Simulation summary

Calculations on Sm on Mg's site in MgBeSn2As4 (space group I-4) with r2SCAN+rVV10 with HSE06 band edges (remark: 4f levels left out) yield a (+1/0) CTL above the VBM of 1.26 eV and a (+1/0) CTL below the CBM of 0.01 eV.